Calculated properties

Formula & Space group & Case & Method & Remark & Calculated bandgap energy [eV] & experiment \\
\hline
Eu2Cl5 & C2/c, #15 & - & HSE06 & - & 0.2 & - \\
BeCl2·4H2O & P2_1/c, #14 & - & HSE06 & - & 6.9 & - \\
ZnTaNbO6 & P2_12_12, #18 & - & HSE06 & - & 5.2 & - \\
Ca3N2 & P-1, #2 & - & HSE06 & - & 1.1 & Ca3N2 (α, anti-bixbyite, Ia-3): band gap 1.55 eV \\
In2Ga2SbAs3 & P4mm, #99 & - & HSE06 & - & 0.0 & - \\
GdZnSn2 & P4/nmm, #129 & - & r2SCAN & - & 0.0 & - \\
ZnAsP & R3m & - & LDA & - & 0.0 & - \\
PrTi6As7O24 & P1, #1 & - & HSE06 & 4f levels left out & 3.3 & - \\
Cr3Si-type V3Pt & - & - & r2SCAN & - & 0.0 & band gap 0 eV (A15, a metal, no gap) \\
L12 ScAl3 & - & - & r2SCAN & - & 0.0 & - \\
LaBiS & P4/nmm & -0.8% biaxial strain in the (001) plane & vdW-DF-cx & - & 0.0 & - \\
Cs2Pb2BrCl5 & Cm, #8 & - & LDA & - & 2.9 & - \\
P-Ti3AlC & - & ε_[110] = +1.5%, uniaxial & r²SCAN-L & - & 0.0 & - \\
Ti2ZnN & P6_3/mmc, #194 & +1.12% [0001]/[11-20] shear strain & r2SCAN & - & 0.0 & - \\
Sr6N3H2Br & P-3m1, #164 & - & HSE06 & - & 2.8 & - \\
BaCu2Al & R-3m & +1.5% uniaxial strain along [0001] & HSE06 & - & 0.0 & - \\
NbMoN2 & P-3m1, #164 & - & WC & - & 0.0 & - \\
SnW2O7 & P2/c, #13 & - & HSE06 & - & 2.4 & - \\
GaSnTe & R-3m, #166 & - & HSE06+D3(BJ) & - & 0.0 & - \\
Ca2Ag3La & P4/mmm & - & LDA & - & 0.0 & - \\
As2Se3 & C2/m & at 1.5 GPa & PBEsol+D3 & - & 0.5 & As2Se3 (amorphous) at ambient pressure: optical gap 1.76 eV (Tauc plot) \\
GePb3C3Sn & R3m, #160 & - & HSE06 & - & 0.0 & - \\
TiSn4O10 & P-42_1m, #113 & - & HSE06 & - & 3.2 & - \\
HfGeO4 & Cmmm & -2.4% biaxial strain in the (100) plane & WC & - & 1.5 & - \\
YFeSi & P-62m, #189 & - & r2SCAN & - & 0.0 & - \\
h-TbInO3 & - & with r2SCAN cell and atomic positions & G0W0@HSE06 & 4f levels left out & 4.4 & - \\
Y2InC & R-3m, #166 & - & HSE06 & - & 0.0 & - \\
Ba2SiSe2S2 & P2_1/m, #11 & - & HSE06 & - & 3.4 & - \\
Gd2Al3 & R-3m, #166 & - & r2SCAN & - & 0.0 & - \\
Na3Rh2VS6 & C2/m, #12 & - & r2SCAN & - & 0.5 & - \\
Ba2FeSbSe5 & Pnma, #62 & - & HSE06 & - & 1.8 & - \\
HfTa5C3Ge3 & P3m1, #156 & - & PBEsol & - & 0.0 & - \\